Sr₄Li₃AgTe₄F₄ (space group I4̄2m, No. 121), -1% [110] uniaxial strain by MACE-MPA-0 (machine-learned potential) => atomic volume 22.6 Å^3/atom